At the r²SCAN level, BaPtV2O8 (space group P-3, no. 147) (for T = 600 K) shows a frequency at 50% cumulative lattice thermal conductivity of 50 1/cm and a frequency at 90% cumulative lattice thermal conductivity of 483 1/cm.